DFT results

According to r2SCAN+rVV10, orthorhombic Se4 Tl2 W1 in Pnma, No. 62 has a unit-cell volume of 852.0 Å³, a number of formula units Z of 4 and a volume per atom of 30.43 Å³.
At the rVV10 level, HgBr2 in P3m1 shows a unit-cell volume (9 atoms) of 271.7 Å³.
At the GGA-PBEsol level, monoclinic Cs2 Ir3 Rb1 S6 in Cm, No. 8 shows a unit-cell volume of 514.0 Å³, a number of atoms in the cell of 24 and a volume per atom of 21.42 Å³.
According to r²SCAN, orthorhombic K1 O1 in Cmce, No. 64 has a unit-cell volume of 301.7 Å³ and a number of atoms in the cell of 16.
According to r²SCAN, orthorhombic Al2 In1 Ni5 in Cmmm, No. 65 has a unit-cell volume of 196.2 Å³, a number of formula units Z of 2 and a volume per atom of 12.26 Å³.
At the MACE-MPA-0 (machine-learned potential) level, L21 TiCo2Ge shows a unit-cell volume (Z = 4) of 195.6 Å³.
At the r²SCAN level, Ta3NbAsSb3 in Cm shows a unit-cell volume of 323.0 Å³ and a number of formula units Z of 2.
At the SCAN level, zinc-blende GaSb in F-43m shows a unit-cell volume (Z = 4) of 227.7 Å³.
At the SevenNet-0 (machine-learned potential) level, Ag3InBi2O6 in C2/m shows a unit-cell volume of 424.3 Å³ and a number of atoms in the cell of 24.
At the RPBE+D3 level, trigonal Mg2 Se3 Te3 Zn4 in P3m1, No. 156 shows a unit-cell volume of 325.8 Å³ and a number of formula units Z of 1.
At the r²SCAN level, Ba2SmSbO6 in Fm-3m shows a unit-cell volume of 622.0 Å³ and a number of formula units Z of 4.
According to r²SCAN, tetragonal Ba1 Ge2 Rh1 Sn1 in I4mm, No. 107 has a unit-cell volume of 230.2 Å³ and a number of atoms in the cell of 10.